DFT results

compound & symmetry & functional & result \\
\hline
In5Sn & C2 & DFT-PBEsol & cell volume (12 atoms) 309.9 Å³; volume per atom 25.83 Å³ \\
vanadium indium manganese oxide V$_2$In$_3$MnO$_9$ & Ama2 & PBE+U & cell volume 756.0 Å³; number of atoms in the cell 60 \\
palladium indium telluride Pd$_8$In$_2$Te & P4/mmm & DFT (r2SCAN) & cell volume 186.0 Å³; number of atoms in the cell 11; volume per atom 16.91 Å³ \\
Mg-Zr-Hg compound MgZrHg$_6$ & Fm$\bar{3}$m & DFT-PBEsol & cell volume 673.9 Å³; number of formula units Z 4; volume per atom 21.06 Å³ \\
TiHf2TaSe8 & C2/m & rev-vdW-DF2 & cell volume (24 atoms) 556.7 Å³ \\
CaTiH6 & R-3 & DFT (LDA) & cell volume (hexagonal axes) 225.8 Å³; number of formula units Z 3; volume per atom 9.408 Å³ \\
BiSbSe$_3$ & C2 & DFT-PBE & cell volume 613.3 Å³; number of atoms in the cell 20; volume per atom 30.67 Å³ \\
vanadium tantalum niobium oxide V$_2$TaNbO$_8$ & C2/m & DFT-PBE & cell volume (24 atoms) 269.2 Å³; volume per atom 11.22 Å³ \\